Simulation summary

Q: What does PBEsol+DMFT give for NiAu₅ (Cmmm)?
A: The Sommerfeld coefficient γ is 12.108 mJ/(mol K²).

Task: estimate the r2SCAN result for Fe₆IrPt₅ (Immm).
Answer: hull distance 13 meV per atom, cohesive energy (E_coh) 5.60 eV atom⁻¹, density of states at the Fermi level 0.36 per eV per atom, bare Sommerfeld coefficient 10.2 mJ/(mol K²), mass per unit volume 15.05 g/cm^3 and energy of formation including the spin-orbit interaction -0.294 eV atom⁻¹

Q: What does r2SCAN+rVV10 give for K₃YbAt₆ (C2)?
A: The density of states at the Fermi level is 0.39 per eV per atom, the bare Sommerfeld coefficient is 9.1 mJ/(mol K²), the mass per unit volume is 5.38 g/cm^3, the energy of formation including the spin-orbit interaction is -1.210 eV atom⁻¹ and the electronic density of states N(EF) with SO coupling is 0.67 per eV per atom.

Task: estimate the r2SCAN result for MgRh2Ge2 (P21/m).
Answer: hull distance 73 meV per atom, cohesive energy (E_coh) 4.58 eV atom⁻¹, density of states at the Fermi level 0.45 per eV per atom, bare Sommerfeld coefficient 5.30 mJ/(mol K²) and mass per unit volume 7.73 g/cm^3

Q: What does r2SCAN+rVV10 give for melt-quenched amorphous Si₀.₉₁O₀.₀₉ (density 2.122 g/cm³) (remark: a learned potential made the glass)?
A: The vibrational entropy (300 K) is 2.49 k_B per atom and the zero-point vibrational energy (ZPVE) is 61.1 meV per atom.

Task: estimate the r2SCAN+rVV10 result for melt-quenched amorphous Se₀.₇₉As₀.₂₁ (remark: a learned potential made the glass).
Answer: vibrational entropy (300 K) 5.23 k_B per atom and zero-point vibrational energy (ZPVE) 25.1 meV per atom

Q: What does r2SCAN give for YAgAl (Imm2)?
A: The hull distance is 0.0 meV per atom, the cohesive energy (E_coh) is 4.00 eV atom⁻¹, the density of states at the Fermi level is 0.46 per eV per atom, the bare Sommerfeld coefficient is 3.27 mJ/(mol K²) and the mass per unit volume is 5.76 g/cm^3.

Task: estimate the PBEsol+DMFT result for Ru₄Zn₃NiP₄ (P4̄3m).
Answer: Sommerfeld coefficient γ 17.03 mJ/(mol K²)

Q: What does PBEsol+DMFT give for VSTe (I2₁2₁2₁)?
A: The Sommerfeld coefficient γ is 31.08 mJ/(mol K²).

As measured, LuRh4B4 (CeCo4B4 type, P42/nmc) has a Sommerfeld coefficient of 26.01 mJ/(mol K²) (heat capacity).
Q: What does r2SCAN give for LuRh₄B₄ (I4₁/acd)?
A: The hull distance is 26 meV per atom, the cohesive energy (E_coh) is 6.26 eV atom⁻¹, the density of states at the Fermi level is 0.52 per eV per atom, the bare Sommerfeld coefficient is 11.07 mJ/(mol K²) and the mass per unit volume is 10.15 g/cm^3.

Task: estimate the r2SCAN result for TaPt2Cu2 (C2/m).
Answer: hull distance 63 meV per atom, cohesive energy (E_coh) 5.87 eV atom⁻¹, density of states at the Fermi level 0.24 per eV per atom, bare Sommerfeld coefficient 2.80 mJ/(mol K²), mass per unit volume 16.27 g/cm^3 and energy of formation including the spin-orbit interaction -0.440 eV atom⁻¹

Task: estimate the PBEsol+DMFT result for TiFe₄Ir (F4̄3m) (-1.2% uniaxial deformation along [001]).
Answer: Sommerfeld coefficient γ 110.22 mJ/(mol K²)

Q: What does r2SCAN+U give for MnP₄O₁₁ (P2₁/c)?
A: The phonon contribution to the entropy (T = 50 K) is 24 J/(mol K), the phonon contribution to the entropy (T = 100 K) is 75 J/(mol K), the phonon contribution to the entropy (T = 200 K) is 176 J/(mol K), the phonon contribution to the entropy (T = 298 K) is 266 J/(mol K), the phonon contribution to the entropy (T = 600 K) is 470 J/(mol K) and the phonon contribution to the entropy (T = 1000 K) is 653 J/(mol K).

Q: What does r2SCAN+rVV10 give for amorphous Sc2O3 (remark: a learned potential made the glass)?
A: The vibrational entropy (300 K) is 2.09 k_B per atom and the zero-point vibrational energy (ZPVE) is 68.9 meV per atom.

Q: What does r2SCAN+rVV10 give for melt-quenched amorphous Hf₀.₇Y₀.₃O₁.₈₅ (remark: a learned potential made the glass)?
A: The vibrational entropy (300 K) is 2.50 k_B per atom and the zero-point vibrational energy (ZPVE) is 64.9 meV per atom.

Q: What does PBEsol+DMFT give for Ti₃Se₂Te₄ (P3̄m1) (cell parameters taken from Zr₃Se₂Te₄)?
A: The Sommerfeld coefficient γ is 10.422 mJ/(mol K²).

Task: estimate the PBEsol+DMFT result for Mo₃N (P6₃22).
Answer: Sommerfeld coefficient γ 7.668 mJ/(mol K²)

Task: estimate the r2SCAN result for ScZr₇ (Immm).
Answer: hull distance 25 meV per atom, cohesive energy (E_coh) 5.48 eV atom⁻¹, density of states at the Fermi level 0.55 per eV per atom, bare Sommerfeld coefficient 10.48 mJ/(mol K²) and mass per unit volume 6.04 g/cm^3

Q: What does r2SCAN+rVV10 give for LaAuSb₂ (P4/nmm)?
A: The hull distance is 30 meV per atom, the cohesive energy (E_coh) is 4.28 eV atom⁻¹, the density of states at the Fermi level is 0.24 per eV per atom, the bare Sommerfeld coefficient is 2.28 mJ/(mol K²), the mass per unit volume is 9.23 g/cm^3 and the energy of formation including the spin-orbit interaction is -0.876 eV atom⁻¹.

Q: What does r2SCAN give for Hf₃Ir₅B₂ (P4/mbm)?
A: The hull distance is 83 meV per atom, the cohesive energy (E_coh) is 7.60 eV atom⁻¹, the density of states at the Fermi level is 0.23 per eV per atom, the bare Sommerfeld coefficient is 5.5 mJ/(mol K²), the mass per unit volume is 17.51 g/cm^3 and the energy of formation including the spin-orbit interaction is -0.885 eV atom⁻¹.

Task: estimate the r2SCAN+rVV10 result for K₂GeAs₂ (Ibam).
Answer: phonon contribution to the entropy (T = 50 K) 31.0 J/(mol K), phonon contribution to the entropy (T = 100 K) 81.5 J/(mol K), phonon contribution to the entropy (T = 200 K) 153.5 J/(mol K), phonon contribution to the entropy (T = 298 K) 200.5 J/(mol K), phonon contribution to the entropy (T = 600 K) 285.5 J/(mol K) and phonon contribution to the entropy (T = 1000 K) 349.0 J/(mol K)

Task: estimate the r2SCAN+rVV10 result for Y6Sb5Se (C2/m).
Answer: hull distance 0.0 meV per atom, cohesive energy (E_coh) 5.09 eV atom⁻¹, density of states at the Fermi level 0.19 per eV per atom, bare Sommerfeld coefficient 5.3 mJ/(mol K²), mass per unit volume 5.91 g/cm^3 and energy of formation including the spin-orbit interaction -1.531 eV atom⁻¹

Q: What does r2SCAN give for V₃Mo₂Fe (P4/mmm)?
A: The hull distance is 27 meV per atom, the cohesive energy (E_coh) is 5.09 eV atom⁻¹, the density of states at the Fermi level is 0.48 per eV per atom, the bare Sommerfeld coefficient is 6.84 mJ/(mol K²) and the mass per unit volume is 8.02 g/cm^3.

When Ru2Si (Pnma) is measured, the density is 9.749 g/cm³ (X-ray).
Task: estimate the r2SCAN result for Ru₂Si (I4/mmm).
Answer: hull distance 69 meV per atom, cohesive energy (E_coh) 6.12 eV atom⁻¹, density of states at the Fermi level 0.84 per eV per atom, bare Sommerfeld coefficient 5.97 mJ/(mol K²) and mass per unit volume 9.92 g/cm^3

Task: estimate the r2SCAN result for MgZrZn₁₁ (C2/m).
Answer: hull distance 58 meV per atom, cohesive energy (E_coh) 1.94 eV atom⁻¹, density of states at the Fermi level 0.25 per eV per atom, bare Sommerfeld coefficient 7.5 mJ/(mol K²) and mass per unit volume 7.07 g/cm^3

Task: estimate the PBEsol+DMFT result for D022 WNi₃.
Answer: Sommerfeld coefficient γ 8.380 mJ/(mol K²)

Task: estimate the r2SCAN result for Ca3Mg2Ag6 (Im-3m).
Answer: hull distance 37 meV per atom, cohesive energy (E_coh) 2.67 eV atom⁻¹, density of states at the Fermi level 0.41 per eV per atom, bare Sommerfeld coefficient 10.7 mJ/(mol K²) and mass per unit volume 5.36 g/cm^3

Q: What does PBEsol+DMFT at 600 K with a fixed double counting give for CoInSn (Pnma)?
A: The magnetic-ion share of the DMFT DOS at the gap edge where that share is smaller (0 if gapless or if a wide band sets the gap) is 0.00 % and the electronic heat capacity coefficient by DMFT is 7.89 mJ/(mol K²).

Q: What does a learned potential, harmonic, at constant volume, on a structure that the potential relaxed and DFT didn't give for Ba₂Pd (Pnma)?
A: The harmonic vibrational heat capacity at T = 298 K using a machine-learning force field (MLFF) is 74.1 J/(mol K).

Q: What does PBEsol+DMFT give for AgCu₂InS₄ (I4̄2m)?
A: The Sommerfeld coefficient γ is 17.824 mJ/(mol K²).

Task: estimate the PBEsol+DMFT result for W₃TiS₈ (P6̄m2).
Answer: Sommerfeld coefficient γ 3.26 mJ/(mol K²)

Q: What does PBEsol+DMFT give for CaZrTiPt₂ (I4̄m2)?
A: The Sommerfeld coefficient γ is 7.990 mJ/(mol K²).